Computed values

With r²SCAN, we obtain for rhombohedral In₃YSe₄ in R-3m a r2SCAN gap without the coupling of 0.18 eV.
With r²SCAN, we obtain for RbKSn2Bi2 in P3m1 a r2SCAN gap without the coupling of 0.14 eV.